First-principles data

Task: estimate the MS1 result for SrAgSbSe3 in P2_1/m.
Answer: unit cell volume (12 atoms) 323.7 Å³

Q: What does r2SCAN meta-GGA give for TiO2 in Fmm2?
A: The unit cell volume is 1714 Å³ and the number of atoms in the cell is 144.

Task: estimate the PET-MAD-S 1.6 (machine-learned potential) result for In3P2Sb in Imm2.
Answer: unit cell volume (12 atoms) 341.5 Å³ and volume per atom 28.46 Å³

Q: What does DFT (PBEsol) give for BaCu2ThTe4 in C2/m?
A: The unit-cell volume (Z = 2) is 485.0 Å³.

Task: estimate the HSE06 hybrid DFT result for Ba3Ga2O6 in R-3c.
Answer: conventional cell volume (hexagonal axes, Z = 6) 1194 Å³

Task: estimate the SevenNet-l3i5 (machine-learned potential) result for TaMo2SiC4 in P3m1 (remark: doubtful: it relaxed to a cell whose proportions differ from the given one's by over 8%).
Answer: volume of the unit cell 101.3 Å³, number of formula units Z 1 and volume per atom 12.67 Å³

Q: What does SevenNet-l3i5 (machine-learned potential) give for NiAlSb in F-43m?
A: The volume of the unit cell (Z = 4) is 209.3 Å³.

Q: What does r2SCAN meta-GGA give for Zr4Ni7Ge6 in Im-3m?
A: The unit cell volume is 492.7 Å³ and the number of atoms in the cell is 34.

Q: What does r2SCAN+rVV10 give for GeBi4Te7 in P-3m1?
A: The unit-cell volume is 401.7 Å³ and the number of formula units Z is 1.

Q: What does r2SCAN meta-GGA give for BaMn2P2 in I4/mmm?
A: The volume of the conventional unit cell is 213.0 Å³ and the number of formula units Z is 2.

Task: estimate the r2SCAN meta-GGA result for SrBe2P2 in I4/mmm.
Answer: conventional cell volume (Z = 2) 168.4 Å³

Task: estimate the HISS result for InAl3N2As2 in P3m1.
Answer: unit cell volume 136.5 Å³ and number of atoms in the cell 8

Task: estimate the r2SCAN meta-GGA result for Sc3TaN4 in R-3m.
Answer: unit cell volume (hexagonal axes) 265.7 Å³, number of formula units Z 3 and volume per atom 11.07 Å³

Task: estimate the rev-vdW-DF2 result for Sn2VS4Te2 in Cm.
Answer: cell volume 439.1 Å³ and number of atoms in the cell 18

Task: estimate the DFT (PBE) result for AuCu4Al5 in C2/m.
Answer: volume of the conventional unit cell 297.2 Å³, number of atoms in the cell 20 and volume per atom 14.86 Å³

Task: estimate the r2SCAN meta-GGA result for Ca2MnPd4Ge3 in P-4m2.
Answer: conventional cell volume 187.5 Å³ and number of atoms in the cell 10

Task: estimate the vdW-DF-cx result for MgO2H2 in I4_1/amd.
Answer: volume of the conventional unit cell 130.4 Å³ and number of atoms in the cell 20

Task: estimate the PET-MAD-S 1.6 (machine-learned potential) result for CaC2-II in C2/c.
Answer: unit cell volume 197.2 Å³ and number of formula units Z 4

Task: estimate the r2SCAN meta-GGA result for K2LiLaP2 in P-4m2.
Answer: unit cell volume (Z = 1) 176.2 Å³

Task: estimate the SOGGA result for CaMgAgEu in F-43m (remark: not the ground state).
Answer: cell volume 431.2 Å³ and number of formula units Z 4

Task: estimate the r2SCAN meta-GGA result for Sr2IrRhN2 in Pmmm.
Answer: cell volume 111.0 Å³ and number of atoms in the cell 6

Q: What does DFT-LDA give for InTe2 in P-3m1?
A: The volume of the unit cell (3 atoms) is 85.92 Å³.

Q: What does DFT (PBEsol) give for InGa4P5 in I-4m2?
A: The unit cell volume is 422.3 Å³ and the number of formula units Z is 2.

Task: estimate the DFT (PBEsol) result for PdAuGe2 in Pmn2_1.
Answer: unit cell volume 138.1 Å³ and number of atoms in the cell 8

Task: estimate the GFN1-xTB (tight binding) result for InAl4P2As3 in R3m.
Answer: cell volume V (hexagonal axes) 670.7 Å³ and number of formula units Z 3

Task: estimate the rigid-ion Morse (force field) result for Ca2TiZrO6 in P4/mmm.
Answer: volume of the unit cell 127.2 Å³ and number of atoms in the cell 10

Task: estimate the DFT (PBE) result for AuGa2 in Fm-3m.
Answer: unit cell volume (12 atoms) 238.8 Å³

Task: estimate the MACE-MPA-0 (machine-learned potential) result for CsCl-type RuSi.
Answer: volume of the conventional unit cell 25.23 Å³ and number of formula units Z 1

Q: What does SevenNet-l3i5 (machine-learned potential) give for WMoNbC3 in Pm?
A: The unit cell volume is 64.32 Å³ and the number of atoms in the cell is 6.

Task: estimate the r2SCAN+rVV10 result for AlV3O9 in C2/c.
Answer: cell volume (Z = 4) 741.0 Å³

Task: estimate the PW91 result for w-BN.
Answer: volume of the unit cell (Z = 2) 23.87 Å³

Q: What does r2SCAN meta-GGA give for Ba2Cd2In in Immm?
A: The unit cell volume is 347.9 Å³ and the number of formula units Z is 2.